Calculated properties

Crystal, Symmetry, Functional, Remark, V/N [Å3/atom]
La-Zn-In compound LaZnIn, P63mc, PET-MAD-S 1.6 (machine-learned potential), -, 26
silver magnesium selenide (AgMg5Se6), C2/m, r2SCAN, -, 21
Ta-V-Mo compound TaV2Mo5, I4/mmm, r2SCAN, -, 15
Mn-Fe-In-Ga compound Mn2Fe2InGa3, Fmmm, SevenNet-l3i5 (machine-learned potential), not the ground state, 14
Zn2SeS, P-4m2, vdW-DF3-opt2, -, 21
Cs2KYH6, Fm-3m, r2SCAN, -, 22
Bi2 Ge2 Mg5, Cmce, r2SCAN, -, 23
scandium zinc gallium oxide (ScZn3GaO6), R3m, LDA, -, 11